{"compound": "SrZnSnSe4", "space_group": "Ama2", "system": "(110) surface", "method": "r²SCAN+rVV10", "surface ionization potential (IP) [eV]": 6.2}
{"compound": "α-tungsten trioxide", "space_group": "P4/nmm", "system": "(111) facet, terminated by half a plane of O over W, from the bulk band edges", "method": "DFT-HSE06", "surface ionization potential (IP) [eV]": 9.1}
{"compound": "S2TeZn3", "space_group": "P63mc", "system": "(10-10) facet, 6.8 Å thick", "method": "optPBE-vdW", "surface ionization potential (IP) [eV]": 4.8}
{"compound": "CeNaSe2", "space_group": "R-3m", "system": "(10-14) facet", "method": "DFT-r2SCAN", "surface ionization potential (IP) [eV]": 3.8}
{"compound": "Ba3CCl4O3", "space_group": "Pnma", "system": "(010) facet, terminated by Cl over Ba and O, from the bulk band edges", "method": "DFT-HSE06", "surface ionization potential (IP) [eV]": 6.6}
{"compound": "holmium niobate", "space_group": "C2/c", "system": "(010) facet, terminated by 2 O over Ho, from the bulk band edges", "method": "DFT-HSE06", "remark": "4f levels left out", "surface ionization potential (IP) [eV]": 8.5}
{"compound": "SiTe2", "space_group": "I-42d", "system": "(001) surface, ending in Si over 2 Te, from the bulk band edges", "method": "r²SCAN+rVV10", "surface ionization potential (IP) [eV]": 5.7}
{"compound": "Fe5K17O16", "space_group": "Cm", "system": "(010) facet, terminated by K over K and O, from the bulk band edges", "method": "r²SCAN+U", "surface ionization potential (IP) [eV]": 1.9}
{"compound": "BFeMnO4", "space_group": "Pnma", "system": "(210) facet, terminated by 3 O over O, from the bulk band edges", "method": "DFT-HSE06", "surface ionization potential (IP) [eV]": 5.6}
{"compound": "Ba(OH)2·H2O", "space_group": "Pmc21", "system": "(110) surface, ending in H (out of OH) over O (out of OH), OH and BaH, from the bulk band edges", "method": "DFT-HSE06", "surface ionization potential (IP) [eV]": 6.5}
{"compound": "chromium(III) oxychloride", "space_group": "Pmmn", "system": "(001) facet", "method": "r²SCAN+rVV10", "surface ionization potential (IP) [eV]": 6.4}
{"compound": "Cd2SiO4", "space_group": "Fddd", "system": "(001) surface, ending in 2 O over Cd2Si, from the bulk band edges", "method": "DFT-r2SCAN", "surface ionization potential (IP) [eV]": 7.1}